Simulation summary

BaO [P4/nmm] was studied in rev-vdW-DF2 (remark: doubtful), where its cell volume equals 82.83 Å³ and its number of formula units Z equals 2. Within r2SCAN meta-GGA, Dy<sub>2</sub>SiPo [R-3m] is found to have a cell volume (hexagonal axes, 12 atoms) of 340.3 Å³ and a volume per atom of 28.36 Å³. Within revPBE, Sc<sub>2</sub>AlInN<sub>4</sub> [Cmmm] is found to have a cell volume of 180.6 Å³ and a number of formula units Z of 2. Within r2SCAN meta-GGA, NbCoIrSi<sub>2</sub> [I-4m2] is found to have a cell volume (10 atoms) of 138.4 Å³. Ta<sub>2</sub>CTe<sub>2</sub> [P3m1] was studied in vdW-DF-cx, where its cell volume (5 atoms) equals 96.45 Å³ and its volume per atom equals 19.29 Å³. Hf2O3Se [P-1] was studied in r2SCAN+rVV10, where its cell volume (72 atoms) equals 1049 Å³. Sc<sub>2</sub>(CN<sub>2</sub>)<sub>3</sub> [C2/m] was studied in r2SCAN+D4, where its cell volume (22 atoms) equals 293.5 Å³ and its volume per atom equals 13.34 Å³. Within DFT (PBEsol), Ag<sub>8</sub>Au<sub>2</sub>Sn<sub>2</sub>Bi<sub>3</sub>Sb [Fmm2] is found to have a cell volume of 1322 Å³ and a number of formula units Z of 4. Within PBE+U, Ba<sub>2</sub>NiFe<sub>2</sub>O<sub>6</sub> [Cmce] is found to have a cell volume of 678.9 Å³ and a number of atoms in the cell of 44. Within DFT-LDA, L12 Au<sub>3</sub>Cu is found to have a cell volume of 61.34 Å³ and a number of atoms in the cell of 4. Mo<sub>2</sub>NbN<sub>3</sub> [P-3m1] was studied in PET-MAD-S 1.6 (machine-learned potential), where its cell volume equals 62.14 Å³ and its number of atoms in the cell equals 6. Within r2SCAN+rVV10, Ta4Ni5Ge5 [I-4] is found to have a cell volume of 448.6 Å³, a number of atoms in the cell of 28 and a volume per atom of 16.02 Å³. Within r2SCAN meta-GGA, HfTiInC [P-6m2] is found to have a cell volume of 130.7 Å³ and a number of atoms in the cell of 8. Within r2SCAN meta-GGA, Pd<sub>5</sub>Cu [Cmmm] is found to have a cell volume (Z = 2) of 172.9 Å³. MgCd2SeTe2 [P3m1] was studied in DFT (PBEsol), where its cell volume (Z = 1) equals 189.4 Å³. PbTaSe<sub>2</sub> [P-6m2] was studied in optB88-vdW, where its cell volume (Z = 1) equals 99.40 Å³ and its volume per atom equals 24.85 Å³. Within HSEsol+SOC, WCu<sub>2</sub>Ni [Pmmm] is found to have a cell volume of 48.60 Å³ and a number of atoms in the cell of 4. Rh<sub>5</sub>Pt [Cmmm] was studied in HSE06 hybrid DFT, where its cell volume (12 atoms) equals 165.1 Å³. AuCu3-type ThSn<sub>3</sub> [Pm-3m] was studied in DFT (PBEsol), where its cell volume (4 atoms) equals 103.0 Å³. Co<sub>2</sub>VAsO<sub>7</sub> [Cm] was studied in PBE+U, where its cell volume (Z = 2) equals 273.5 Å³ and its volume per atom equals 12.43 Å³. Within DFT (PBE), Sr<sub>2</sub>B<sub>2</sub>O<sub>5</sub> [P2<sub>1</sub>] is found to have a cell volume of 254.5 Å³ and a number of formula units Z of 2. Within r2SCAN+D4+SOC, KMg2Cd2Bi3 [R-3m] is found to have a cell volume (hexagonal axes, 24 atoms) of 769.9 Å³. BeZnGe<sub>2</sub>P<sub>2</sub>As<sub>2</sub> [P1] was studied in MS-PBEl, where its cell volume equals 160.6 Å³, its number of formula units Z equals 1 and its volume per atom equals 20.08 Å³. Al<sub>2</sub>Ga<sub>2</sub>TiO<sub>8</sub> [C2/m] was studied in HSEsol, where its cell volume (26 atoms) equals 273.4 Å³.